* L10 ZnPt, under 2.5 GPa: DFT-LDA lowest Γ-point phonon frequency excluding acoustic modes (imaginary reported as negative) 169.1 cm^-1